First-principles data

When Rb₄PbU₃O₁₂ [Im3̄m] is calculated with r²SCAN, the average Rb Bader charge is 0.86 e, the average Pb Bader charge is 1.48 e, the average U Bader charge is 2.97 e and the average O Bader charge is -1.15 e.
When C₂₁H₁₅BrN₂S [P1̄] is calculated with r2SCAN+rVV10, the average C Bader charge is 0.06 e, the average H Bader charge is 0.07 e, the average N Bader charge is -1.28 e, the average S Bader charge is 0.27 e and the average Br Bader charge is 0.00 e.
When CH₅S [Cc] is calculated with r2SCAN+rVV10, the average C Bader charge is -0.08 e, the average H Bader charge is 0.01 e and the average S Bader charge is 0.01 e.
When Ca₂Ru₂Al [Immm] is calculated with r²SCAN, the average Ca Bader charge is 1.31 e, the average Ru Bader charge is -1.87 e and the average Al Bader charge is 1.12 e.